{"compound": "hexagonal LaH3O3", "method": "SevenNet-0 (machine-learned potential)", "unit cell volume (Z = 2) [Å³]": 146.0}
{"compound": "lead germanide (PbGe7)", "space_group": "P-4m2", "method": "GFN1-xTB (tight binding)", "unit-cell volume (8 atoms) [Å³]": 209.3}
{"compound": "tin selenohypodiphosphate", "space_group": "P2_1/c", "method": "BEEF-vdW", "unit-cell volume [Å³]": 560.6, "number of atoms in the cell": 20}
{"compound": "TiHf2Zr3Ge2Si", "space_group": "Amm2", "method": "PBEsol", "cell volume V (Z = 2) [Å³]": 335.1}
{"compound": "indium gallium aluminum oxide (InGaAl2O6)", "space_group": "Cm", "method": "MACE-MPA-0 (machine-learned potential)", "cell volume V (20 atoms) [Å³]": 225.6}
{"compound": "Ba4N2HI", "space_group": "R-3m", "method": "HSE06", "unit cell volume (hexagonal axes) [Å³]": 666.2, "number of atoms in the cell": 24}
{"compound": "FeCoNi", "space_group": "I4mm", "method": "PBEsol", "cell volume (Z = 2) [Å³]": 63.88}
{"compound": "titanium silver fluoride (TiAgF6)", "space_group": "Fm-3m", "method": "PET-MAD-S 1.6 (machine-learned potential)", "unit cell volume [Å³]": 537.9, "number of formula units Z": 4}